Simulation summary

formula	symmetry	case	theory	remark	result
MgOsO4	Cmmm	-	DFT-PBEsol	-	Hill shear modulus 77.77 GPa; aggregate Young's modulus Y (VRH) 200.9 GPa; Poisson's ratio ν<sub>H</sub> in the Hill approximation 0.292; longitudinal wave velocity of the polycrystalline aggregate 6.099 km s⁻¹; S-wave velocity of the polycrystalline material 3.307 km s⁻¹; Θ<sub>D</sub> (elastic) 496.4 K
ZrV<sub>2</sub>NbN<sub>4</sub>	P4/mmm	-	SevenNet-0 (machine-learned potential)	not the ground state	Hill shear modulus 54.15 GPa; aggregate Young's modulus Y (VRH) 154.1 GPa; elastic stiffness constant C<sub>11</sub> 403.8 GPa; elastic stiffness constant C<sub>12</sub> 347.3 GPa; elastic stiffness constant C<sub>13</sub> 212.4 GPa; elastic stiffness constant C<sub>33</sub> 683.5 GPa
ZrRuI<sub>6</sub>	P31m	-	rVV10	-	Hill shear modulus 9.70 GPa; aggregate Young's modulus Y (VRH) 24.49 GPa; elastic stiffness constant C<sub>11</sub> 27.60 GPa; elastic stiffness constant C<sub>12</sub> 7.90 GPa; elastic stiffness constant C<sub>13</sub> 10.02 GPa
TlUF<sub>6</sub>	R-3	-	DFT-PBEsol	-	Hill shear modulus 6.58 GPa; aggregate Young's modulus Y (VRH) 16.93 GPa; elastic stiffness constant C<sub>11</sub> 29.32 GPa; elastic stiffness constant C<sub>12</sub> 11.82 GPa; elastic stiffness constant C<sub>13</sub> 4.98 GPa; elastic stiffness constant C<sub>33</sub> 20.74 GPa
CuCdGaS<sub>3</sub>	Cm	-	DFT-HSE06	-	Hill shear modulus 27.69 GPa; aggregate Young's modulus Y (VRH) 73.09 GPa; Poisson's ratio ν<sub>H</sub> in the Hill approximation 0.320; longitudinal wave velocity of the polycrystalline aggregate 4.818 km s⁻¹; S-wave velocity of the polycrystalline material 2.481 km s⁻¹; Θ<sub>D</sub> (elastic) 299.6 K
Pt<sub>10</sub>SnPb	Pmmm	1 + 1 superlattice	PET-OMat-S (machine-learned potential)	-	Hill shear modulus 26.81 GPa; aggregate Young's modulus Y (VRH) 76.90 GPa; Poisson's ratio ν<sub>H</sub> in the Hill approximation 0.434; longitudinal wave velocity of the polycrystalline aggregate 3.491 km s⁻¹; S-wave velocity of the polycrystalline material 1.189 km s⁻¹; Θ<sub>D</sub> (elastic) 157.8 K
NaTlTeSe<sub>4</sub>	Cm	-	MACE-MPA-0 (machine-learned potential)	-	Hill shear modulus 6.62 GPa; aggregate Young's modulus Y (VRH) 17.60 GPa; Poisson's ratio ν<sub>H</sub> in the Hill approximation 0.329; longitudinal wave velocity of the polycrystalline aggregate 2.229 km s⁻¹; S-wave velocity of the polycrystalline material 1.127 km s⁻¹; Θ<sub>D</sub> (elastic) 120.4 K
As<sub>4</sub>O<sub>7</sub>	P-1	-	DFT-PBEsol	-	Hill shear modulus 34.00 GPa; aggregate Young's modulus Y (VRH) 77.59 GPa; Poisson's ratio ν<sub>H</sub> in the Hill approximation 0.141; longitudinal wave velocity of the polycrystalline aggregate 4.124 km s⁻¹; S-wave velocity of the polycrystalline material 2.666 km s⁻¹
Hf2Mo	P4/mmm	-	MACE-MPA-0 (machine-learned potential)	-	Hill shear modulus 36.56 GPa; aggregate Young's modulus Y (VRH) 99.98 GPa; elastic stiffness constant C<sub>11</sub> 188.7 GPa; elastic stiffness constant C<sub>12</sub> 104.5 GPa; elastic stiffness constant C<sub>13</sub> 96.20 GPa; elastic stiffness constant C<sub>33</sub> 165.0 GPa
Fe<sub>4</sub>PtPd<sub>2</sub>Ni<sub>3</sub>	P4mm	-	MACE-MPA-0 (machine-learned potential)	-	Hill shear modulus 70.28 GPa; aggregate Young's modulus Y (VRH) 186.7 GPa; elastic stiffness constant C<sub>11</sub> 289.0 GPa; elastic stiffness constant C<sub>12</sub> 82.70 GPa; elastic stiffness constant C<sub>13</sub> 160.5 GPa; elastic stiffness constant C<sub>33</sub> 249.1 GPa
Li<sub>2</sub>ZnSnS<sub>4</sub>	P-42c	-	MACE-MPA-0 (machine-learned potential)	-	Hill shear modulus 19.98 GPa; aggregate Young's modulus Y (VRH) 51.28 GPa; elastic stiffness constant C<sub>11</sub> 55.44 GPa; elastic stiffness constant C<sub>12</sub> 28.06 GPa; elastic stiffness constant C<sub>13</sub> 33.81 GPa; elastic stiffness constant C<sub>33</sub> 53.39 GPa
Lu<sub>3</sub>Sc<sub>3</sub>P<sub>2</sub>As<sub>3</sub>Sb	Cm	-	PET-MAD-S 1.6 (machine-learned potential)	-	Hill shear modulus 64.15 GPa; aggregate Young's modulus Y (VRH) 153.8 GPa; Poisson's ratio ν<sub>H</sub> in the Hill approximation 0.198; longitudinal wave velocity of the polycrystalline aggregate 5.016 km s⁻¹; S-wave velocity of the polycrystalline material 3.076 km s⁻¹; Θ<sub>D</sub> (elastic) 361.9 K
Sn<sub>2</sub>Si<sub>7</sub>C	R3m	-	PET-OMat-S (machine-learned potential)	-	Hill shear modulus 48.86 GPa; aggregate Young's modulus Y (VRH) 121.6 GPa; elastic stiffness constant C<sub>11</sub> 145.8 GPa; elastic stiffness constant C<sub>12</sub> 44.08 GPa; elastic stiffness constant C<sub>13</sub> 39.75 GPa; elastic stiffness constant C<sub>33</sub> 175.2 GPa
Zr<sub>3</sub>Sc<sub>2</sub>Zn	P4/mmm	-	PET-OMAD-S (machine-learned potential)	-	Hill shear modulus 32.13 GPa; aggregate Young's modulus Y (VRH) 84.06 GPa; elastic stiffness constant C<sub>11</sub> 113.6 GPa; elastic stiffness constant C<sub>12</sub> 41.77 GPa; elastic stiffness constant C<sub>13</sub> 62.06 GPa; elastic stiffness constant C<sub>33</sub> 98.97 GPa
Sr<sub>2</sub>RuRhSi<sub>2</sub>	P-4m2	-	SevenNet-0 (machine-learned potential)	-	Hill shear modulus 19.65 GPa; aggregate Young's modulus Y (VRH) 49.29 GPa; elastic stiffness constant C<sub>11</sub> 108.9 GPa; elastic stiffness constant C<sub>12</sub> 48.26 GPa; elastic stiffness constant C<sub>13</sub> 21.80 GPa; elastic stiffness constant C<sub>33</sub> 20.00 GPa
Zr4Ag3AuZn4	Imm2	-	SevenNet-0 (machine-learned potential)	-	Hill shear modulus 24.13 GPa; aggregate Young's modulus Y (VRH) 67.40 GPa; max. Γ phonon freq. (computed cell) 188.8 cm^-1; ΔE<sub>mix</sub> vs. P-6m2 ZrAgZn and P-6m2 ZrAuZn -12.93 meV per atom; Poisson's ratio ν<sub>H</sub> in the Hill approximation 0.396; longitudinal wave velocity of the polycrystalline aggregate 4.048 km s⁻¹
La2AgCuSi2	P-6m2	-	MACE-MPA-0 (machine-learned potential)	-	Hill shear modulus 35.22 GPa; aggregate Young's modulus Y (VRH) 89.68 GPa; elastic stiffness constant C<sub>11</sub> 134.0 GPa; elastic stiffness constant C<sub>12</sub> 41.05 GPa; elastic stiffness constant C<sub>13</sub> 48.44 GPa; elastic stiffness constant C<sub>33</sub> 72.59 GPa
AgPt2CoAl4	Cmmm	-	SevenNet-l3i5 (machine-learned potential)	doubtful: it relaxed to a cell whose proportions differ from the given one's by over 8%	Hill shear modulus 28.88 GPa; aggregate Young's modulus Y (VRH) 81.79 GPa; Poisson's ratio ν<sub>H</sub> in the Hill approximation 0.416; longitudinal wave velocity of the polycrystalline aggregate 4.572 km s⁻¹; S-wave velocity of the polycrystalline material 1.735 km s⁻¹; Θ<sub>D</sub> (elastic) 241.0 K
Fe<sub>4</sub>Ag<sub>3</sub>Pt<sub>2</sub>	Imm2	-	EAM (force field)	-	Hill shear modulus 57.10 GPa; aggregate Young's modulus Y (VRH) 153.4 GPa; Poisson's ratio ν<sub>H</sub> in the Hill approximation 0.343; longitudinal wave velocity of the polycrystalline aggregate 4.377 km s⁻¹; S-wave velocity of the polycrystalline material 2.138 km s⁻¹; Θ<sub>D</sub> (elastic) 297.8 K
Co<sub>7</sub>Ge	Fm-3m	-	SevenNet-l3i5 (machine-learned potential)	-	Hill shear modulus 66.15 GPa; aggregate Young's modulus Y (VRH) 174.9 GPa; elastic stiffness constant C<sub>11</sub> 197.1 GPa; elastic stiffness constant C<sub>12</sub> 146.8 GPa; elastic stiffness constant C<sub>44</sub> 123.5 GPa; Poisson's ratio ν<sub>H</sub> in the Hill approximation 0.322
ordered AlSb<sub>0.25</sub>P<sub>0.75</sub>	P-43m	-	SOGGA11	-	Hill shear modulus 34.43 GPa; aggregate Young's modulus Y (VRH) 90.04 GPa; ΔE<sub>mix</sub> vs. F-43m AlP and F-43m AlSb 60.01 meV per atom; Poisson's ratio ν<sub>H</sub> in the Hill approximation 0.308; empirical-model Hv 5.199 GPa; longitudinal wave velocity of the polycrystalline aggregate 6.438 km s⁻¹
Ir<sub>2</sub>SbAsTe<sub>2</sub>	P2<sub>1</sub>	-	MACE-MPA-0 (machine-learned potential)	-	Hill shear modulus 76.13 GPa; aggregate Young's modulus Y (VRH) 190.8 GPa; max. Γ phonon freq. (computed cell) 208.5 cm^-1; ΔE<sub>mix</sub> vs. Pca21 IrAsTe and Pca21 IrSbTe 21.07 meV per atom; Poisson's ratio ν<sub>H</sub> in the Hill approximation 0.253; longitudinal wave velocity of the polycrystalline aggregate 4.633 km s⁻¹
Ag3BiSe4	I-42m	-	PET-OMAD-S (machine-learned potential)	-	Hill shear modulus 9.71 GPa; aggregate Young's modulus Y (VRH) 27.43 GPa; elastic stiffness constant C<sub>11</sub> 59.89 GPa; elastic stiffness constant C<sub>12</sub> 48.42 GPa; elastic stiffness constant C<sub>13</sub> 48.43 GPa; elastic stiffness constant C<sub>33</sub> 59.43 GPa
Ca2CdWO6	No. 146	-	DFT-PBEsol	-	Hill shear modulus 43.69 GPa; aggregate Young's modulus Y (VRH) 116.7 GPa; elastic stiffness constant C<sub>11</sub> 216.0 GPa; elastic stiffness constant C<sub>12</sub> 118.2 GPa; elastic stiffness constant C<sub>13</sub> 75.40 GPa